Calculations on Zn$_3$AgHf$_8$ (space group P4/mmm, #123) with r2SCAN meta-GGA yield a mean atoms-in-molecules (AIM) charge on Ag of -1.19 e and a mean atoms-in-molecules (AIM) charge on Zn of -1.15 e.
Calculations on BaLiP (space group P$\bar{6}$m2, #187) with r2SCAN+rVV10 yield a mean atoms-in-molecules (AIM) charge on Li of 0.85 e, a mean atoms-in-molecules (AIM) charge on Ba of 1.26 e and a mean atoms-in-molecules (AIM) charge on P of -2.11 e.
Calculations on In$_5$NiTi (space group P4/mmm, #123) with r2SCAN meta-GGA yield a mean atoms-in-molecules (AIM) charge on Ti of 1.07 e, a mean atoms-in-molecules (AIM) charge on Ni of -0.49 e and a mean atoms-in-molecules (AIM) charge on In of -0.12 e.
With r2SCAN meta-GGA, we obtain for IrCoSb$_6$ (space group C2/m, #12) a mean atoms-in-molecules (AIM) charge on Co of -0.21 e, a mean atoms-in-molecules (AIM) charge on Ir of -0.88 e and a mean atoms-in-molecules (AIM) charge on Sb of 0.18 e.
Calculations on Pt$_4$Rh$_5$V$_4$ (space group I4/m, #87) with r2SCAN meta-GGA yield a mean atoms-in-molecules (AIM) charge on V of 1.30 e, a mean atoms-in-molecules (AIM) charge on Rh of -0.45 e and a mean atoms-in-molecules (AIM) charge on Pt of -0.74 e.
Calculations on OsFr$_3$F$_7$ (space group P4/mbm, #127) with r2SCAN meta-GGA yield a mean atoms-in-molecules (AIM) charge on Fr of 0.94 e, a mean atoms-in-molecules (AIM) charge on Os of 2.32 e and a mean atoms-in-molecules (AIM) charge on F of -0.74 e.
With r2SCAN meta-GGA, we obtain for PtRh$_2$Ta$_2$ (space group C2/m, #12) a mean atoms-in-molecules (AIM) charge on Ta of 1.34 e, a mean atoms-in-molecules (AIM) charge on Rh of -0.76 e and a mean atoms-in-molecules (AIM) charge on Pt of -1.15 e.
With r2SCAN meta-GGA, we obtain for Zn$_5$Pt$_6$Co (space group Immm, #71) a mean atoms-in-molecules (AIM) charge on Co of 0.64 e, a mean atoms-in-molecules (AIM) charge on Pt of -0.66 e and a mean atoms-in-molecules (AIM) charge on Zn of 0.67 e.